Computed values

Crystal & Symmetry & System & Functional & Remark & Result \\
\hline
TiPt$_{2.25}$Ir$_{0.75}$ & Pm-3m, #221 & random solid solution & r2SCAN meta-GGA & - & ΔH$_{mix}$ -5.6 meV per atom; mixing enthalpy interaction parameter -0.040 eV per shared site; ρ$_{calc}$ 17.67 g/cm3; relative volume deviation from Vegard's law -0.3 % \\
Hf$_3$GeB & Cmcm, #63 & - & r2SCAN meta-GGA & - & reflectance (λ = 450 nm) 39 %; reflectance (λ = 550 nm) 49 %; reflectance (λ = 633 nm) 50 %; reflectance (λ = 650 nm) 49 % \\
MgSnSb$_2$ & I-42d, #122 & O$_{\mathrm{Sb}}$ center & r²SCAN+rVV10 with HSE06 band edges & - & (0/+) thermodynamic transition level above the valence band edge 0.18 eV; (0/+) thermodynamic transition level below the conduction band edge 0.85 eV; (−/0) thermodynamic transition level above the valence band edge 0.33 eV; (−/0) thermodynamic transition level below the conduction band edge 0.70 eV \\
Pm-3m ScAl3(100) on Pnma Mg2SiO4(101) & - & - & r²SCAN+rVV10 & this method failed a lab check: work of separation & separation work 1.40 J m-2 \\
Al$_3$VO$_6$ & R3, #146 & - & r²SCAN+U & - & total magnetic moment per atom 0.00 Bohr magnetons per atom \\
KCaBr2Cl & Cmcm & - & r²SCAN+rVV10 & - & energy above the convex hull 0.0 meV per atom; crystal binding energy relative to isolated atoms 3.84 eV/atom; ρ$_{calc}$ 3.06 g/cm3 \\
CaAl$_2$P$_2$ & P6$_3$/mmc, #194 & - & r2SCAN meta-GGA & - & B/G 1.41; longitudinal wave velocity 7.66 km s⁻¹; transverse speed of sound 4.63 km s⁻¹; average sound velocity 5.12 km s⁻¹; Debye temperature θ$_D$ 549 K; minimum lattice contribution to the thermal conductivity 1.2 W m⁻¹ K⁻¹ \\
KPdF$_6$ & R-3m, #166 & - & r2SCAN meta-GGA & - & resistivity–mean free path product along the worst axis 94.8 ×10⁻¹⁶ Ω m²; transport spin polarization -100 % \\